rev-vdW-DF2 predicts that VNO₂F₆ in Cmmm has a volume of the conventional unit cell of 249.6 Å³ and a number of atoms in the cell of 20. HSE gives CuLi₃ in Pmm2 a volume of the conventional unit cell of 62.17 Å³ and a number of formula units Z of 1. r²SCAN+U gives HoCrWO6 in Pna21 a volume of the conventional unit cell of 408.2 Å³ and a number of atoms in the cell of 36. DFT-LDA predicts that rhombohedral graphite (carbon) has a volume of the conventional unit cell (hexagonal axes) of 50.19 Å³, a number of atoms in the cell of 6 and a volume per atom of 8.365 Å³. r²SCAN gives Pd₃RhLa₂Sb₄ in P4̄m2 a volume of the conventional unit cell (10 atoms) of 227.3 Å³. PET-OMat-S+D3(BJ) (machine-learned potential) predicts that TaRbSBr₄ in C2 has a volume of the conventional unit cell (14 atoms) of 428.7 Å³. r²SCAN predicts that BaBiO₃ (barium bismuthate) in P1̄ has a volume of the conventional unit cell (40 atoms) of 680.0 Å³. vdW-DF-cx gives CaGeCl₄ in C2/m a volume of the conventional unit cell (Z = 2) of 324.0 Å³ and a volume per atom of 27.00 Å³. GGA-PBEsol predicts that ordered HgS₀.₂₅Se₀.₅Te₀.₂₅ in P2/m has a volume of the conventional unit cell of 186.2 Å³, a number of atoms in the cell of 8 and a volume per atom of 23.28 Å³. r²SCAN+U+rVV10 predicts that Mn₂Na₃Br₈ in C2/m has a volume of the conventional unit cell of 703.6 Å³ and a number of atoms in the cell of 26. DFT-LDA predicts that K₂RbAgOI₂ in I4mm has a volume of the conventional unit cell (Z = 2) of 434.0 Å³. PBEsol+D3 gives InTe (indium monotelluride) in C2/m a volume of the conventional unit cell of 234.7 Å³ and a number of formula units Z of 4. GGA-PBEsol gives TiLa₃O₄Cl₅ in Pnma a volume of the conventional unit cell (52 atoms) of 976.4 Å³ and a volume per atom of 18.78 Å³. r²SCAN gives AlLiSiO₄ in I4̄ a volume of the conventional unit cell (Z = 2) of 159.7 Å³. r²SCAN predicts that MoAuN in P3m1 has a volume of the conventional unit cell (Z = 26) of 976.6 Å³. r²SCAN predicts that Ni₂V₅Si in Pmm2 has a volume of the conventional unit cell (Z = 1) of 97.76 Å³.